Computed values

crystal & symmetry & method & remark & result \\
\hline
TlYMgBr6 & P-31c & HSE06 & - & calculated band gap 4.48 eV \\
lanthanum silver arsenide (LaAg$_{2}$As$_{2}$) & I4/mmm & r2SCAN & - & states at the Fermi level 0.43 per eV per atom \\
Sr3Ce3NpN8 & R-3m & r2SCAN & - & energy above hull 7 meV/atom; cohesive energy 5.38 eV/atom; density 6.46 g/cm³; formation energy with spin-orbit coupling -1.406 eV/atom \\
potassium silver magnesium chloride (K$_{2}$Ag$_{2}$MgCl$_{6}$) & R-3m & r²SCAN+rVV10 & - & electron effective mass 0.40 electron masses \\
YSn2 & Cmmm & r2SCAN & - & width of the hyperbolic range of photon energy 0.00 eV; chroma C* 2; lightness L* 79; redness a* 2; yellowness b* -1; least plasma energy over polarisations 3.32 eV \\
Cu$_{2}$GeTeS$_{2}$ & Imm2 & r2SCAN & - & electron density of states mass 0.48 m_e; effective density of conduction states at 300 K 8.4e+18 per cm³; distance to the next conduction band 1.30 eV; hole mass 0.42 m_e; hole density of states mass 0.73 m_e; effective density of valence states at 300 K 1.6e+19 per cm³ \\
lanthanum magnesium zirconium oxide (La$_{2}$MgZrO$_{6}$) & R-3 & HSE06 & - & calculated band gap 6.05 eV \\
In4BP2Sb3 & R3m & LDA & - & volume 26.8 Å³ per atom \\
Au$_{2}$N$_{2}$C$_{2}$SO & Pm & r²SCAN+D3(BJ) & without LO-TO splitting & highest zone-center phonon 2265 cm⁻¹ \\
Zr$_{2}$Zn$_{3}$Al$_{3}$ intermetallic & Pmmm & r2SCAN & - & interband ε2 (0.5 eV) 13; interband ε2 (0.75 eV) 11; interband ε2 (1 eV) 12; interband ε2 (1.25 eV) 14; interband ε2 (1.5 eV) 15; interband ε2 (2 eV) 18 \\
SrCuIn4 & Cmcm & r2SCAN & - & elastic constant (C11) 89.1 GPa; elastic constant (C12) 28.3 GPa; elastic constant (C13) 42.8 GPa; elastic constant (C22) 91.8 GPa; elastic constant (C23) 23.3 GPa; elastic constant (C33) 85.3 GPa \\
SnZnSbAs & R3m & r²SCAN+rVV10 & - & bulk over shear modulus 1.85; longitudinal sound speed 3.97 km/s; transverse sound speed 2.23 km/s; mean sound speed 2.48 km/s; Debye temperature 243 K; minimum lattice thermal conductivity 0.51 W/(m K) \\
TiNb2B2 & P4/mbm & r2SCAN & - & quadrupole coupling size (Nb) 43.5 MHz; highest NQR line (Nb) 7.15 MHz; field gradient Vzz (B) 0.03 ×10²¹ V/m² \\
ordered Cs$_{0.5}$Li$_{0.5}$PbCl$_{3}$ & P1 & r²SCAN+rVV10 shifted to the HSE06 gap & - & refractive index at 589 nm (at 26° from b) 1.93; refractive index at 589 nm (at 33° from a) 1.97; refractive index at 589 nm (at 38° from c) 2.03 \\
LaAsOSe2 & P4/nmm & r²SCAN+rVV10 & - & energy above hull 62 meV/atom; cohesive energy 4.84 eV/atom; density 5.83 g/cm³ \\
iridium vanadium oxide (IrVO$_{5}$) & C2/c & r2SCAN & - & mean on site force constant (Ir) 645 N/m; mean on site force constant (V) 678 N/m; mean on site force constant (O) 252 N/m \\